Simulation summary

Ge4SSeTe2 in C2/m, No. 12 was studied in LDA, where its unit cell volume equals 359.9 Å³, its number of formula units Z equals 2 and its volume per atom equals 22.50 Å³. Sn2Pb3Si3 in R3m was studied in SevenNet-0 (machine-learned potential), where its cell volume V (hexagonal axes, Z = 3) equals 690.8 Å³. Nb4Ta2Ti in C2/m, No. 12 was studied in r²SCAN, where its cell volume V equals 250.3 Å³ and its number of formula units Z equals 2. beta-tin Si in I4_1/amd, No. 141 was studied in MACE-MPA-0 (machine-learned potential), where its unit-cell volume equals 60.70 Å³ and its number of atoms in the cell equals 4.